First-principles data

Calculations on RbCaUBr<sub>6</sub> (P-31c, #163) with r²SCAN+U yield a magnetic moment of 3.00 μB per formula unit. With r²SCAN+rVV10, we obtain for InAl4As5 (I-4m2) a magnetic moment of 0.00 μB per formula unit. With HSEsol, we obtain for CuCdAlTe<sub>3</sub> (Cm, #8) a magnetic moment of 0.00 μB per formula unit. Calculations on Sr2Cr3O5 (Cmmm) with LDA (remark: another spin order may be lower) yield a magnetic moment of 10.44 μB per formula unit. Calculations on Sr<sub>2</sub>MgWO<sub>6</sub> (I4/m, #87) with r²SCAN yield a magnetic moment of 0.00 μB per formula unit. With r²SCAN, we obtain for Sc<sub>3</sub>RhSi<sub>3</sub> (Pnma, #62) a magnetic moment of 0.24 μB per formula unit. With vdW-DF2, we obtain for Hf<sub>2</sub>TaVS<sub>8</sub> (P3m1, #156) (remark: another spin order may be lower) a magnetic moment of 1.07 μB per formula unit. With r²SCAN+rVV10, we obtain for ZnIn<sub>4</sub>ON<sub>4</sub> (Cmc2<sub>1</sub>, #36) a magnetic moment of 0.00 μB per formula unit. Calculations on CrBe2 (P63/mmc) with r²SCAN yield a magnetic moment of 0.00 μB per formula unit. Calculations on CaPb9Co2 (P6/mmm) with GGA-PBEsol (remark: another spin order may be lower) yield a magnetic moment of 1.29 μB per formula unit. Calculations on NiZrF<sub>6</sub> (Fm-3m, #225) with BLYP+U+SOC (remark: other calculations of this phase find no net moment) yield a magnetic moment of 2.00 μB per formula unit. With r²SCAN+rVV10, we obtain for Er<sub>4</sub>BTe<sub>3</sub> (Cmmm, #65) (remark: 4f moments left out) a magnetic moment of 0.00 μB per formula unit.